[HSE06] Na4VO4(OH) (space group Pnma): computed band gap E_g = 5.69 eV